Sr3Hf2TiO9 [P-3m1], electrons by HSE06 with spin–orbit coupling → highest power factor over relaxation time (with a coefficient of at least 100 microvolt per K, 300 K) 17 ×10¹⁰ W/(m K² s)
Bi2TmO4Br [P4/mmm], p-type transport by r2SCAN with spin–orbit coupling → highest power factor over relaxation time (with a coefficient of at least 100 microvolt per K, 300 K) 13 ×10¹⁰ W/(m K² s)
HfCu2Te3 [C2/m], p-type transport by HSE06 with spin–orbit coupling → highest power factor over relaxation time (300 K) 3.2 ×10¹⁰ W/(m K² s), highest power factor over relaxation time (600 K) 9.3 ×10¹⁰ W/(m K² s), highest power factor over relaxation time (900 K) 17 ×10¹⁰ W/(m K² s)
ErO2H2Cl [P21/m], n-type conduction by r2SCAN with spin–orbit coupling → highest power factor over relaxation time (300 K) 4.3 ×10¹⁰ W/(m K² s), highest power factor over relaxation time (600 K) 12 ×10¹⁰ W/(m K² s), highest power factor over relaxation time (900 K) 22 ×10¹⁰ W/(m K² s)